Simulation summary

* L12 Pd3Sn (Pm-3m): PET-MAD-S 1.6 (machine-learned potential) volume of the conventional unit cell 64.22 Å³, number of atoms in the cell 4, volume per atom 16.05 Å³